SrZrN2 (R-3m), start: r²SCAN by G0W0@r2SCAN → least direct gap by G0W0 from r2SCAN 1.68 eV, excess of the least direct gap over the band gap by G0W0 from r2SCAN 0.53 eV
YAl2Ge2 (P-3m1) by r2SCAN → formation energy -0.48 eV per atom
MnCuZn2 (Fm-3m) by r2SCAN → largest atomic moment 3.77 μB, magnetisation 0.83 T, size of the spin polarisation at Fermi level 22 %, lead of parallel spins over the best other order 106 meV per magnetic atom
LaRh3Ge2 (P6/mmm) by r2SCAN → density 9.33 g/cm³, energy above competing phases -21 meV/atom, states at Fermi level 0.25 per eV per atom